Simulation summary

When ordered Ta0.25Nb0.75Sb (space group C2) is calculated with PBEsol, the volume of the unit cell is 331.3 Å³ and the number of atoms in the cell is 16.
When Cd3(BO3)2 (space group R-3c) is calculated with r2SCAN, the unit cell volume (hexagonal axes, Z = 6) is 747.1 Å³.
When ZrN (space group P63/mmc) is calculated with PBEsol, the volume of the conventional unit cell (Z = 2) is 49.03 Å³.
When WO2 (space group Pnma) is calculated with r2SCAN+U, the unit cell volume (Z = 4) is 158.0 Å³.
We ran r2SCAN on MgNiSi (space group I4/mmm) and found that its unit cell volume is 179.4 Å³ and its number of atoms in the cell is 12.
When ZrNbPd2Si4 (space group Pm) is calculated with PBEsol, the volume of the unit cell (8 atoms) is 123.8 Å³.
When LiFePO4 (space group Fdd2) is calculated with PBE, the unit cell volume (56 atoms) is 595.2 Å³.
We ran r2SCAN on CsZn2Bi2 (space group I4/mmm) and found that its cell volume is 324.0 Å³ and its number of atoms in the cell is 10.